First-principles data

Formula & Symmetry & Case & Functional & Remark & Result \\
\hline
1L-TiS3 supported on W(100) & - & - & r²SCAN+rVV10 & the sheet didn't stay whole & energy per unit area to separate the interface into unrelaxed slabs 5.632 J/m²; out-of-plane spacing between the 2D layer and the electrode 1.803 Å; contact work function 4.188 eV; change in E_vac after adding the 2D layer 0.700 eV \\
sulvanite-type Cu3Se4Ta & - & - & r²SCAN & - & bulk modulus 38 GPa \\
Na3ScTb2Te6 & C2/m & - & r²SCAN+rVV10 & - & energy offset between the first and second valence bands 0.00 eV \\
Ba2YTaO6 & I4/m & - & r²SCAN & - & principal component of the electric field gradient at the tantalum site 0.25 ×10²¹ V/m²; tantalum electric field gradient (EFG) asymmetry parameter 0.00; absolute value of eQV_zz/h at the tantalum nucleus 19.0 MHz; highest-frequency Ta NQR line 4.07 MHz \\
NbZnZr2 & P4/mmm & - & r²SCAN & - & R at λ = 450 nm 55 %; R at λ = 550 nm 51 %; R at λ = 633 nm 51 %; R at λ = 650 nm 51 % \\
Bi2CrO6 & Aea2 & - & r²SCAN & signs depend on the cell's orientation & e15 -2.76 C m⁻²; e24 -0.10 C m⁻²; e31 -6.82 C m⁻²; e32 -3.99 C m⁻²; e33 -6.77 C m⁻² \\
film of HfSiO4(101) on YF3(010) & - & - & r²SCAN+rVV10 with HSE06 band edges & - & valence band offset of HfSiO4 with respect to YF3 3.24 eV; conduction band offset of HfSiO4 with respect to YF3 0.22 eV \\
CoGaMnTa & F-43m & - & r²SCAN & - & vibrational free energy at 50 K 39 meV/atom; vibrational free energy at 100 K 37 meV/atom; vibrational free energy at 200 K 24 meV/atom; vibrational free energy at 298 K 1 meV/atom; vibrational free energy at 600 K -113 meV/atom; vibrational free energy at 1000 K -322 meV/atom \\
BaH2O2 & P2_1/c & - & r²SCAN & - & bulk modulus 48 GPa \\
Ag2CdS2Se2Sn & Fmm2 & - & PBEsol & without LO-TO splitting & highest Γ-point phonon frequency 308 cm^-1 \\
hexagonal tungsten bronze-type AlF3 & - & F 1s, reference: LiF, in space group 225 & r²SCAN & - & core-electron binding energy shift (ΔCEBE) 1.06 eV; core-level shift excluding final-state screening 0.65 eV; final-state contribution to the core-level shift 0.41 eV \\
AuPSn3 & P2_1/m & - & r²SCAN+rVV10 & - & plasma frequency ωp 4.79 eV; vF,rms 8.81 ×10⁵ m/s; resistivity–mean free path product (ρλ) 19.5 ×10⁻¹⁶ Ω m²; ωp,min 3.67 eV; maximum plasma energy ħω_p 5.98 eV; ρ × λ (best axis) 12.8 ×10⁻¹⁶ Ω m² \\
MoNNa3O3 & Pmn2_1 & - & r²SCAN & - & per-atom electron population of the occupied Mo(4d) states 3.9; VBM-referenced center of mass of the occupied Mo 4d partial DOS -3.43 eV; per-atom electron population of the occupied O(2p) states 5.0; VBM-referenced center of mass of the occupied O 2p partial DOS -2.17 eV; per-atom electron population of the occupied N(2p) states 4.1; VBM-referenced center of mass of the occupied N 2p partial DOS -0.73 eV \\
CrF6Fr2K & Fm-3m & - & r²SCAN+U & - & energy above the ground-state hull 0.0 meV/atom; mass density 5.74 g/cm³; formation energy with SOC -3.116 eV/atom \\
Ca2Ag3In2 & C2/m & - & r²SCAN & - & closest Ag–In contact distance 2.83 Å; nearest-neighbour spacing d(Ag–Ag) 2.84 Å; closest Ca–Ag contact distance 3.18 Å \\
Br8In3MnTl3 & R-3m & - & r²SCAN+U+rVV10 & - & average Bader charge of Tl 0.67 e; average Bader charge of Mn 1.36 e; average Bader charge of In 0.73 e; average Bader charge of Br -0.70 e \\